Simulation summary

| formula | space group | theory | result |
|---|---|---|---|
| MnZr(BO3)2 | R-3 | r2SCAN+U | AFM–PM transition temperature T_N 1.4 K; magnetic ordering temperature in the mean-field approximation 2.0 K; asymptotic Curie temperature -4.0 K; energy width of the spin-wave spectrum 0.28 meV; maximum spin-wave velocity 0.19 km s⁻¹; smallest spin wave velocity 0.10 km s⁻¹ |
| cubic SnReF₆ | Fm3̄m | r2SCAN | AFM–PM transition temperature T_N 2.0 K; magnetic ordering temperature in the mean-field approximation 2.9 K; asymptotic Curie temperature -5.7 K; energy width of the spin-wave spectrum 0.74 meV |
| Rb2ReI2Br4 | I4/m | r2SCAN+rVV10 | AFM–PM transition temperature T_N 34 K; magnetic ordering temperature in the mean-field approximation 50 K; asymptotic Curie temperature -89 K; energy width of the spin-wave spectrum 12 meV; maximum spin-wave velocity 9.9 km s⁻¹; smallest spin wave velocity 4.5 km s⁻¹ |
| triclinic Li₄MnNb₂WO₁₂ | P1 | r2SCAN+U | AFM–PM transition temperature T_N 10 K; magnetic ordering temperature in the mean-field approximation 16 K; asymptotic Curie temperature -7.5 K; energy width of the spin-wave spectrum 3.4 meV; maximum spin-wave velocity 1.6 km s⁻¹; smallest spin wave velocity 0.69 km s⁻¹ |
| rhombohedral RbLi₆OsO₆ | R3̄m | r2SCAN | AFM–PM transition temperature T_N 31 K; magnetic ordering temperature in the mean-field approximation 42 K; asymptotic Curie temperature -37 K; energy width of the spin-wave spectrum 7.6 meV; maximum spin-wave velocity 3.5 km s⁻¹ |
| triclinic Rb₄CuSi₂O₇ | P1̄ | r2SCAN+U | AFM–PM transition temperature T_N 0.97 K; magnetic ordering temperature in the mean-field approximation 2.3 K; asymptotic Curie temperature -2.5 K; energy width of the spin-wave spectrum 1.2 meV; maximum spin-wave velocity 1.4 km s⁻¹; smallest spin wave velocity 0.09 km s⁻¹ |
| rhombohedral MgIn₂IrO₆ | R3 | r2SCAN | AFM–PM transition temperature T_N 40 K; magnetic ordering temperature in the mean-field approximation 50 K; energy width of the spin-wave spectrum 44 meV; maximum spin-wave velocity 11 km s⁻¹; smallest spin wave velocity 2.3 km s⁻¹ |
| MgCrRu2 | P4/mmm | r2SCAN | AFM–PM transition temperature T_N 209 K; magnetic ordering temperature in the mean-field approximation 294 K; asymptotic Curie temperature 261 K; energy width of the spin-wave spectrum 196 meV; maximum spin-wave velocity 12 km s⁻¹ |
| triclinic V₄O₇F₅ | P1 | r2SCAN+U | AFM–PM transition temperature T_N 3.6 K; magnetic ordering temperature in the mean-field approximation 7.6 K; asymptotic Curie temperature -2.3 K; energy width of the spin-wave spectrum 5.3 meV; maximum spin-wave velocity 2.3 km s⁻¹; smallest spin wave velocity 0.41 km s⁻¹ |
| monoclinic Ca₂CoVO₆ | P2₁/m | r2SCAN | AFM–PM transition temperature T_N 276 K; magnetic ordering temperature in the mean-field approximation 572 K; asymptotic Curie temperature -516 K; energy width of the spin-wave spectrum 83 meV; maximum spin-wave velocity 44 km s⁻¹; smallest spin wave velocity 24 km s⁻¹ |
| CrSbSe | P21/c | r2SCAN | AFM–PM transition temperature T_N 173 K; magnetic ordering temperature in the mean-field approximation 241 K; asymptotic Curie temperature 176 K; energy width of the spin-wave spectrum 88 meV; maximum spin-wave velocity 7.9 km s⁻¹; smallest spin wave velocity 4.3 km s⁻¹ |
| orthorhombic Mg₁₄NiCoO₁₆ | Pmmm | r2SCAN | AFM–PM transition temperature T_N 180 K; magnetic ordering temperature in the mean-field approximation 401 K; asymptotic Curie temperature -355 K; energy width of the spin-wave spectrum 124 meV; maximum spin-wave velocity 37 km s⁻¹ |